Task: estimate the DFT (PBEsol) result for LiHg₃ intermetallic [P6₃/mmc].
Answer: unit cell volume (Z = 2) 161.4 Å³

Task: estimate the DFT (r2SCAN) result for ScPS₄ [P2₁/c].
Answer: unit cell volume (Z = 4) 630.5 Å³

Task: estimate the DFT (PBE) result for Cs₂TlBiI₆ (cesium thallium bismuth iodide) [Fm3̄m].
Answer: cell volume 2126 Å³ and number of atoms in the cell 40

Task: estimate the DFT (PBEsol) result for HfRuIn₅ intermetallic [P4/mmm].
Answer: volume of the unit cell 147.6 Å³, number of formula units Z 1 and volume per atom 21.08 Å³

Task: estimate the DFT (r2SCAN) result for Li₂CeSbSe₄ [I4̄m2].
Answer: conventional cell volume (16 atoms) 391.2 Å³

Task: estimate the DFT (r2SCAN) result for Cu₂CdSiS₂Te₂ [Fmm2].
Answer: conventional cell volume 745.4 Å³ and number of atoms in the cell 32

Task: estimate the DFT (r2SCAN) result for TaTi₃ intermetallic [I4/mmm].
Answer: unit cell volume (8 atoms) 140.3 Å³

Task: estimate the MACE-MPA-0+D3(BJ) (machine-learned potential) result for NaNbS₃ (sodium niobium sulfide) [R3c].
Answer: cell volume V (hexagonal axes) 639.4 Å³ and number of atoms in the cell 30

Q: What does r2SCAN+rVV10 give for Cs2AgTaS4 [Fddd]?
A: The unit cell volume is 2036 Å³ and the number of atoms in the cell is 64.

Q: What does DFT (r2SCAN) give for LiHg₁₀Zn₆RuO₁₈ [P1]?
A: The conventional cell volume (36 atoms) is 573.5 Å³.

Task: estimate the r2SCAN+rVV10 result for Sr₂PbMgNb₂O₉ [P3̄m1].
Answer: unit-cell volume (Z = 1) 192.2 Å³ and volume per atom 12.81 Å³

Q: What does DFT (r2SCAN) give for Sc₂Ir₃Bi intermetallic [P4/nmm]?
A: The cell volume is 234.8 Å³ and the number of atoms in the cell is 12.

Q: What does DFT (r2SCAN) give for RhCo intermetallic [P4/mmm]?
A: The unit cell volume is 25.49 Å³ and the number of formula units Z is 1.

Task: estimate the DFT (r2SCAN) result for Cs₂CaCl₄ (cesium calcium chloride) [I4/mmm].
Answer: cell volume V 501.2 Å³ and number of formula units Z 2

Q: What does DFT (PBEsol) give for IrCu [Pm-3m]?
A: The unit cell volume is 25.39 Å³, the number of atoms in the cell is 2 and the volume per atom is 12.69 Å³.

Task: estimate the PET-MAD-S 1.6 (machine-learned potential) result for In8Al2P6Sb3As [Pm].
Answer: conventional cell volume 548.4 Å³ and number of atoms in the cell 20